- Fe2CuPt (P4/mmm): r2SCAN+rVV10 net spin moment 1.61 Bohr magnetons per atom